Simulation summary

Formula  Space group  System  measured  Theory  Remark  Result
La3Mg3Pd2In  P-62m  -  -  r2SCAN  -  calculated band gap 0.00 eV
Mg2MnRhAs2  Ibam  -  -  r2SCAN  -  shear modulus 41.6 GPa; Young's modulus 108 GPa; Poisson ratio 0.30; density 5.79 g/cm³; hydrostatic bulk modulus 89.3 GPa; universal anisotropy index 0.20
FeAu3As  I4/mmm  -  -  r2SCAN+rVV10  -  volume 17.1 Å³ per atom
Ru2InP  Pmmn  -  -  r2SCAN  -  volume 15.9 Å³ per atom
rhombohedral MoS2(0001)/AgI(111)B interface  -  -  -  r2SCAN+rVV10  -  work of separation 0.25 J/m²; shortest distance across 2.59 Å; interface dipole -0.89 eV
IrPd6Pt18Cu7  R32  -  -  r2SCAN  -  density 17.18 g/cm³; energy above competing phases 35 meV/atom; cohesive energy 5.12 eV/atom; states at Fermi level 1.14 per eV per atom
L10 NbIr  -  -  NbIr (phase not stated): band gap 0 eV (a metal, no gap)  r2SCAN+SOC  -  calculated band gap 0.00 eV
FePd2Au  I4/mmm  -  -  r2SCAN+DMFT at 600 K with a fixed double counting  -  magnetic ions' share of the states at the poorer edge of the gap by DMFT, taken as 0 if there is no gap or a wide band sets it 0.00 %; mean lasting moment of the Fe atoms by DMFT 2.93 μB
NbMo2PtTe8  P2/m  -  -  optB88-vdW  -  calculated band gap 0.00 eV
Er4MgCo(100)  F-43m  spin polarization neglected  -  r2SCAN  -  surface energy 1.16 J/m²
CuZr2Sb3  P-4m2  -1% isotropic strain within the (001) plane  -  PBEsol  -  density of states within about 0.2 eV of the Fermi level 0.612 states/eV per atom; energy relative to the unstrained cell 2.474 meV/atom; mean in-plane stress, positive in tension -1.723 GPa
Mn2O3  R-3  -  -  r2SCAN  -  lowest optical phonon at the zone centre (negative if imaginary) -77.32 cm⁻¹
CsScW2O8  P-3m1  -  -  r2SCAN  without LO-TO splitting  highest zone-center phonon frequency 1017 cm⁻¹
Sr2Pb(OH)8  P2_1/c  -  -  HSE06  -  calculated least direct gap 4.21 eV; calculated band gap with spin-orbit coupling 4.23 eV; calculated least direct gap with spin-orbit coupling 4.23 eV
VW2MoCr  P2_1/m  -  -  r2SCAN  -  states at the Fermi level 0.46 per eV per atom
Ba2GaNbO6  Fm-3m  -  -  r2SCAN  -  strongest Raman line 423 cm-1; strongest Raman line percent of area 38; strongest Raman line efficiency 100 ×10⁻⁹ per cm per sr; total Raman efficiency 270 ×10⁻⁹ per cm per sr; mean electronic permittivity 4.71
Nb5Mo4Al(110)  P4/mmm  thickness t = 6.9 Å  -  HSE03  doubtful: it includes the strain energy of another functional's geometry  surface energy 2.73 J/m²
Ca3In2N4  C2/c  -  -  r2SCAN  -  hole mass (at 7° from [101]) 0.42 m_e; hole mass (at 26° from [10−1]) 1.4 m_e; hole mass (along b) 1.6 m_e
C20H10N2  P-1  at p = 6 GPa  -  HSE06+D3(BJ)  -  calculated smallest direct gap 1.097 eV; hole mass (harmonic mean over directions) 1.842 m_e
MgMnSb  Pnma  -  -  r2SCAN  -  states at the Fermi level per eV per atom of its element (Mn 3d) 0.92; states at the Fermi level per eV per atom of its element (Sb 5s) 0.009; states at the Fermi level per eV per atom of its element (Sb 5p) 0.11
NaCaHgSb  F-43m  -  -  PBEsol  -  lowest optical phonon at the zone centre (negative if imaginary) 56.79 cm⁻¹; mean lattice thermal conductivity at 300 K 0.833 W/(m K); mean lattice thermal conductivity at 300 K with a single isotope of each element 0.835 W/(m K)
Pd3CrS4  P-43m  -  -  r2SCAN  metallic, and in good metals electrons carry most of the heat  bulk over shear modulus 5.53; longitudinal sound speed 3.75 km/s; transverse sound speed 1.43 km/s; mean sound speed 1.62 km/s; Debye temperature 173 K; minimum lattice thermal conductivity 0.47 W/(m K)
MgPd2F8  C2/m  -  -  r2SCAN  -  mean Bader charge (Mg) 1.81 e; mean Bader charge (Pd) 1.64 e; mean Bader charge (F) -0.63 e
LaPdSn3  Pmn2_1  Sn-119 Mossbauer data  -  r2SCAN  -  mean isomer shift against CaSnO3 or SnO2 2.14 mm/s
VIr3(100)/FeAs2(101) interface  -  -  -  r2SCAN+rVV10  -  shortest distance across 2.38 Å; interface dipole 0.629 eV
Mg2AuGa3  Pmm2  -  -  r2SCAN  -  states at the Fermi level per eV per atom of its element (Au 5d) 0.065; states at the Fermi level per eV per atom of its element (Ga 4s) 0.056; states at the Fermi level per eV per atom of its element (Ga 4p) 0.35
β-Ga2O3  C2/m  H-vacancy pair (H_i–v_Ga)  -  HSE06  the host may rearrange around v_Ga–H_i(+1); v_Ga–H_i can rearrange into a lower defect; v_Ga can rearrange into a lower defect  binding energy (positive if they attract) (v_Ga(0) + H_i(+1) → v_Ga–H_i(+1)) 1.90 eV
SrBiO3  R3  -  -  r2SCAN  -  electron Frohlich coupling 4.52; electron polaron binding 248 meV; hole Frohlich coupling 10.3; mean longitudinal polar phonon 51 meV
Rb2MnIr3O12  R-3m  -  -  r2SCAN  -  nearest neighbours (Mn–O) 1.86 Å; nearest neighbours (Ir–O) 1.87 Å; nearest neighbours (Rb–O) 3.06 Å
CuBS2(102)  I-42d  outermost layer S, subsurface Cu2B2S2  -  r2SCAN  -  outer atoms move out from slab middle (S) 0.25 Å
Nb3Cu3C  Fd-3m  -  -  r2SCAN  -  interband ε2 (0.5 eV) 109; interband ε2 (0.75 eV) 62; interband ε2 (1 eV) 43; interband ε2 (1.25 eV) 33; interband ε2 (1.5 eV) 27; interband ε2 (2 eV) 22
CeNdBr5  P2_1/m  -  -  r2SCAN+rVV10 shifted to the HSE06 gap  4f levels left out  calculated onset above band gap 0.44 eV; onset of direct absorption at 10 per μm 1.24 eV; direct absorption at 589 nm 3.8 per μm; efficiency of an ideal solar cell 0.5 μm thick by direct absorption 16.6 %